Compound	Symmetry	System	Theory	Remark	Result
Br7 Pb3 Tl1	No. 12	-	r2SCAN + spin-orbit coupling	-	valence spin splitting 0.00 meV; valence spin splitting coefficient α 0.00 eV Å; conduction spin splitting 0.00 meV; conduction spin splitting coefficient α 0.00 eV Å
Mo1 Pd1 Se4	No. 14	-	r²SCAN	-	volume 19.6 Å³/atom
Fe2 O1 Pt1	No. 5	-	r²SCAN	-	magnetisation 1.65 T; spin polarisation at Fermi level -50 %
F6 Ga2 H2 Mg1	No. 164	-	r2SCAN+rVV10	-	formation energy -2.40 eV/atom
RbPbIBr2	P4/mbm	-	r2SCAN+rVV10	-	quadrupole coupling size (Br) 132 MHz; highest NQR line (Br) 66.2 MHz
MgScInBr6	P312	-	r2SCAN+rVV10	-	distance to the next valence band 1.44 eV
tetragonal TlInSe₂	No. 140	-	HSE06 + spin-orbit coupling	-	undoped conductivity over relaxation time (600 K) 0.00058 ×10¹⁸ per Ω m s; undoped conductivity over relaxation time (900 K) 0.019 ×10¹⁸ per Ω m s
Au1 Pd1 Rh1 Y1	No. 47	-	r²SCAN	-	permittivity at 633 nm (ε1) 13; permittivity at 633 nm (ε2) 22
La1 Mo1 O6 Sr2	No. 12	-	r2SCAN+U	-	distance to the next valence band of its spin 1.61 eV
Ag2 S2 Se1 Sn1	No. 36	F replacing Se (F_Se)	r2SCAN+rVV10 with HSE06 band edges	-	emission width at 300 K (hole capture at charge 0) 0.24 eV
Co1 Gd1 O6 Te1	No. 163	-	r2SCAN+U	-	electron density of states mass 9.7 m_e; effective density of conduction states at 300 K 7.5e+20 per cm³; distance to the next conduction band of its spin 0.00 eV; distance to the conduction bottom of the other spin 0.04 eV; hole mass 7.8 m_e; hole density of states mass 14 m_e
HP2-SiS₂	-	P replacing Si (P_Si), Wyckoff 4e, fractional coordinates (0.2, 0.13, 0.66), defect formation energy minimized over allowed chemical potentials	r2SCAN with HSE06 band edges	-	formation energy with Fermi level at valence band top (charge +1) -1.27 eV; formation energy with Fermi level at valence band top (charge 0) 1.17 eV; formation energy with Fermi level at valence band top (charge -1) 3.77 eV
Pt4 Ru2 W1	No. 12	-	r²SCAN	-	reflectance (450 nm) 68 %; reflectance (550 nm) 68 %; reflectance (633 nm) 70 %; reflectance (650 nm) 71 %
Bi4 Ca1 Ti3	No. 69	-	r²SCAN	-	magnetic moment 0.00 μB/atom
Ge2 Mo1 Pt2 Si1	No. 26	neutral Ge monovacancy (V_Ge) (next to 2 Ge, 1 Mo and 5 Pt), 24-site supercell	SCAN+rVV10	-	density of states within about 0.4 eV of the Fermi level 0.307 states/eV per atom
Ru1 Y2 Zn6	No. 164	-	r²SCAN	-	field gradient Vzz (Y) 3.78 ×10²¹ V/m²; field gradient's asymmetry (Y) 0.00; field gradient Vzz (Ru) 3.61 ×10²¹ V/m²; field gradient's asymmetry (Ru) 0.00; quadrupole coupling size (Ru) 40.2 MHz; highest NQR line (Ru) 12.1 MHz
Au1 Ba4 Pt1	No. 123	-	r²SCAN	-	states at the Fermi level 0.54 per eV per atom
Te2 Zr1	-	free-standing 2D crystal	rSCAN	doubtful	work function 4.99 eV
La3 Mn2 O14 Sb3	No. 166	-	r2SCAN+U	-	percent change of axes for 1 percent of volume (a) 0.34; percent change of axes for 1 percent of volume (c) 0.31
Cu1 Gd3 S7 Si1	No. 173	-	r²SCAN	-	elastic constant (C11) 131 GPa; elastic constant (C12) 41.9 GPa; elastic constant (C13) 52.6 GPa; elastic constant (C33) 101 GPa; elastic constant (C44) 39.7 GPa
scheelite-type ZrGeO₄(001)/orthorhombic GeAsSe(001) junction	-	-	r2SCAN+rVV10	-	work of separation 0.49 J/m²; shortest distance across 2.99 Å; interface dipole 0.74 eV
Cd1 F8 Li2 Mo1	No. 12	-	r2SCAN+U	-	electron density of states mass 14 m_e; effective density of conduction states at 300 K 1.3e+21 per cm³; distance to the next conduction band of its spin 2.39 eV; distance to the conduction bottom of the other spin 1.09 eV; hole mass 12 m_e; hole density of states mass 7.2 m_e
Cs1 S4 Si1 Sm1	No. 19	P replacing Si (P_Si)	r2SCAN+rVV10 with HSE06 band edges	4f levels left out	transition level above valence band (+1/-1) 2.74 eV; transition level below conduction band (+1/-1) 1.08 eV
cubic NiAl(110)/orthorhombic Sr₂Sn(001) junction	-	-	r2SCAN+rVV10	this method failed a lab check: work of separation	work of separation 1.38 J/m²
Ga2 Rh1	No. 62	-	r²SCAN	-	states at the Fermi level per eV per atom of its element (Rh 4d) 0.23; states at the Fermi level per eV per atom of its element (Ga 4s) 0.026; states at the Fermi level per eV per atom of its element (Ga 4p) 0.12
In5 Ir2 Sc4	No. 10	-	r²SCAN	-	bulk modulus 81 GPa
Br1 Cl1 H1 Pu1	No. 160	-	r2SCAN+rVV10	-	magnetic moment 0.00 μB/atom
Ba1 O3 Pd1	No. 194	-	r²SCAN	-	formation energy -1.64 eV/atom
Hg2 O7 Ta2	No. 227	gap: HSE06, wavelength: 589, thickness: 500	r2SCAN with independent particles and HSE06's gap, at long wavelengths	-	long-wave refractive index by independent particles 2.32; long-wave birefringence by independent particles 0.000
Ga1 N1	-	vacancy–P defect pair (V_Ga–P_N)	HSE	P_N–v_Ga can rearrange into a lower defect; shallow levels aren't counted	lowest stable charge -3 e
Li1 O8 Ta3(101̄)	No. 14	outermost layer O, subsurface 2 O and O, from the bulk band edges	HSE	-	surface electron affinity 4.76 eV
MgZrPtAg	F-43m	Hf substituting for Zr, 1 in 8	r2SCAN+SOC	doubtful: it includes the strain energy of another functional's geometry	substitution energy 0.06 eV